Computed values

When FeNi3Cu (P21/m) is calculated with r²SCAN, the unit-cell volume (10 atoms) is 109.4 Å³ and the volume per atom is 10.94 Å³.

We ran r²SCAN on Sr2Ir3PdSn4 (P-4m2) and found that its unit-cell volume is 225.9 Å³ and its number of atoms in the cell is 10.

We ran r²SCAN on N2VW (Pmm2) and found that its unit-cell volume (Z = 1) is 37.73 Å³.

When hcp Y (P63/mmc) is calculated with GGA-PBEsol, the unit-cell volume (2 atoms) is 62.75 Å³.

We ran GFN1-xTB (tight binding) on ordered In0.5Ga0.5P0.75As0.25 (R3m) and found that its unit-cell volume (hexagonal axes) is 584.2 Å³ and its number of atoms in the cell is 24.

We ran r2SCAN+rVV10 on InSiTe3 (P-31m) and found that its unit-cell volume is 312.8 Å³ and its number of formula units Z is 2.

When MoSSe (P-6m2) is calculated with PBE+rVV10L, the unit-cell volume is 116.7 Å³ and the number of atoms in the cell is 6.

When Sr2PdPt2 (C2/c) is calculated with r²SCAN, the unit-cell volume (Z = 4) is 462.8 Å³.